Calculated properties

| crystal | symmetry | functional | remark | result |
|---|---|---|---|---|
| Hf2TiS4Se2 | Cm | SevenNet-0+D3(BJ) (machine-learned potential) | - | unit cell volume 380.2 Å³; number of formula units Z 2; volume per atom 21.12 Å³ |
| orthorhombic WO2Cl2 | Pnma | PBE | - | unit-cell volume (20 atoms) 478.8 Å³; volume per atom 23.94 Å³ |
| NaLiTi2H2F12 | P1 | r2SCAN0 | - | conventional cell volume 465.1 Å³; number of atoms in the cell 36; volume per atom 12.92 Å³ |
| hexagonal Li2Fe3Ni9Si4P3 | P-6 | r2SCAN | - | volume of the conventional unit cell (21 atoms) 247.6 Å³; volume per atom 11.79 Å³ |
| trigonal AgNiAl3 | P3m1 | SevenNet-0 (machine-learned potential) | - | conventional cell volume 79.02 Å³; number of formula units Z 1 |
| orthorhombic VNbC2 | Pmm2 | MACE-MPA-0 (machine-learned potential) | - | unit cell volume (4 atoms) 42.36 Å³; volume per atom 10.59 Å³ |
| ullmannite-type PdSbS | - | PBEsol | - | volume of the unit cell (12 atoms) 234.0 Å³ |
| cubic Ca2CrH6 | Fm-3m | r2SCAN | - | unit cell volume (Z = 4) 371.5 Å³ |
| HgZn3S3Se | R3m | Stillinger-Weber (force field) | - | volume of the unit cell (hexagonal axes) 523.0 Å³; number of atoms in the cell 24 |
| monoclinic AgBiO2 | C2/c | MACE-MPA-0 (machine-learned potential) | - | unit cell volume (16 atoms) 265.9 Å³ |
| tetragonal NaLaHf2O6 | P4/mmm | r2SCAN | - | cell volume V (10 atoms) 135.2 Å³ |
| tetragonal Zr2CuIn | I4/mmm | r2SCAN | - | unit cell volume (Z = 4) 310.7 Å³ |
| tetragonal PF4Br | P4/nmm | LDA | - | cell volume 179.6 Å³; number of atoms in the cell 12; volume per atom 14.96 Å³ |
| orthorhombic CuGaS2 | Amm2 | PBEsol | - | volume of the unit cell (32 atoms) 590.3 Å³ |
| Hf4S4Te3Se | P1 | PBE+D3(BJ) | doubtful: it relaxed to a cell whose proportions differ from the given one's by over 8% | unit cell volume 300.3 Å³; number of formula units Z 1 |
| GaBr2I | C2/m | HSE06+D3 | - | conventional cell volume (Z = 4) 504.9 Å³ |
| orthorhombic TaTiRu10 | Imm2 | PBEsol | - | unit cell volume (Z = 2) 331.9 Å³; volume per atom 13.83 Å³ |
| tetragonal Sr2CuNi3P4 | P-4m2 | PET-OMat-S (machine-learned potential) | - | volume of the unit cell 158.3 Å³; number of atoms in the cell 10 |
| cubic Cs2PbMnF6 | Fm-3m | r2SCAN+U | - | unit cell volume (Z = 4) 761.2 Å³; volume per atom 19.03 Å³ |
| tetragonal Mg2PdSi2 | P4/mbm | PBEsol | - | cell volume V (Z = 2) 166.3 Å³ |
| tetragonal RuGa3 | P4_2/mnm | N12 | - | volume of the unit cell (Z = 4) 275.6 Å³ |
| hexagonal TiTaAlC | P-6m2 | MACE-MPA-0 (machine-learned potential) | - | unit-cell volume 226.0 Å³; number of atoms in the cell 16; volume per atom 14.13 Å³ |
| cubic Nb3Au | Pm-3n | LDA | - | unit-cell volume (Z = 2) 137.6 Å³ |
| RbLaSe2 | R-3m | HSE06 | - | volume of the unit cell (hexagonal axes, Z = 3) 411.1 Å³; volume per atom 34.26 Å³ |
| orthorhombic LaV2N4 | Cmcm | r2SCAN | - | volume of the unit cell 304.9 Å³; number of atoms in the cell 28 |
| tetragonal BaInAlO4 | I4mm | vdW-DF-cx | - | unit cell volume 183.8 Å³; number of atoms in the cell 14; volume per atom 13.13 Å³ |
| rhombohedral BiAlO3 | R3c | LDA | - | conventional cell volume (hexagonal axes) 320.5 Å³; number of atoms in the cell 30 |
| trigonal BaWCu2 | P-3 | r2SCAN | - | volume of the conventional unit cell 1955 Å³; number of formula units Z 20 |
| trigonal Si5Ge11 | P3m1 | GFN1-xTB (tight binding) | - | volume of the conventional unit cell 377.2 Å³; number of formula units Z 1 |
| Y23HfTaMo3O48 | P1 | r2SCAN | - | volume of the conventional unit cell (76 atoms) 1018 Å³; volume per atom 13.39 Å³ |
| cubic PuPt4Ag | F-43m | r2SCAN | - | unit cell volume 432.5 Å³; number of atoms in the cell 24 |
| orthorhombic CaLaIrRuSn2 | Pmm2 | HSE06 | - | conventional cell volume 145.0 Å³; number of atoms in the cell 6 |